DFT results

According to r²SCAN shifted to the HSE06 gap + SOC, calcium scandium telluride (CaSc2Te4) (P2/m, no. 10) has a refractive index approximately perpendicular to (001) at a wavelength of 589 nm of 3.31, a refractive index n along [010] at λ = 589 nm of 3.84 and a refractive index at 589 nm in a direction 8° from the a axis of 4.02.

According to r²SCAN shifted to the HSE06 gap, sodium calcium plutonium sulfide (Na2Ca3PuS6) (C2/m, no. 12) has a principal refractive index at 589 nm (axis inclined 13° to c) of 2.35, a refractive index n along [010] at λ = 589 nm of 2.34 and a refractive index at 589 nm in a direction 33° from the a axis of 2.37.

According to r²SCAN shifted to the HSE06 gap, MoCr2Si6 (C222) has a refractive index n along [100] at λ = 589 nm of 6.90, a refractive index n along [010] at λ = 589 nm of 7.13 and a refractive index for 589 nm light polarised parallel to the c-axis of 5.15.

At the r²SCAN shifted to the HSE06 gap level, ZnScInF6 (P312) shows a refractive index for 589 nm light polarised normal to the c axis of 1.64 and a refractive index for 589 nm light polarised parallel to the c-axis of 1.63.

According to r²SCAN+rVV10 shifted to the HSE06 gap, francium protactinium selenide (Fr3PaSe4) (Cmmm, no. 65) has a refractive index n along [100] at λ = 589 nm of 2.23, a refractive index n along [010] at λ = 589 nm of 2.49 and a refractive index for 589 nm light polarised parallel to the c-axis of 2.44.

At the r²SCAN shifted to the HSE06 gap level, AuAsF6 (C2/c, no. 15) shows a refractive index n along [010] at λ = 589 nm of 1.56, a refractive index n along [100] at λ = 589 nm of 1.57 and a n(589 nm, E ⊥ ab) of 1.58.

According to r²SCAN+rVV10 shifted to the HSE06 gap, LiNaTeCl6 (P-31c, no. 163) has a refractive index for 589 nm light polarised normal to the c axis of 2.17 and a refractive index for 589 nm light polarised parallel to the c-axis of 2.14.

At the r²SCAN shifted to the HSE06 gap level, EuAl2S4 (Cccm) shows a refractive index n along [100] at λ = 589 nm of 2.12, a refractive index n along [010] at λ = 589 nm of 2.09 and a refractive index for 589 nm light polarised parallel to the c-axis of 2.09.

According to r²SCAN+U shifted to the HSE06 gap, Fe2OF3 (Pmn2_1, no. 31) has a refractive index n along [100] at λ = 589 nm of 2.03, a refractive index n along [010] at λ = 589 nm of 1.76 and a refractive index for 589 nm light polarised parallel to the c-axis of 1.77.

According to r²SCAN shifted to the HSE06 gap, BaTiP2O8 (C2/m, no. 12) has a principal refractive index at 589 nm (axis inclined 24° to c) of 1.79, a refractive index n along [010] at λ = 589 nm of 1.80 and a refractive index at 589 nm in a direction 28° from the a axis of 1.86.

At the r²SCAN+rVV10 shifted to the HSE06 gap level, cesium calcium tin chloride (Cs3Ca2SnCl9) (P-3m1, no. 164) shows a refractive index for 589 nm light polarised normal to the c axis of 1.78 and a refractive index for 589 nm light polarised parallel to the c-axis of 1.79.

According to r²SCAN+rVV10 shifted to the HSE06 gap, chromium silicon tritelluride (R-3, no. 148) has a refractive index for 589 nm light polarised normal to the c axis of 4.12 and a refractive index for 589 nm light polarised parallel to the c-axis of 3.45.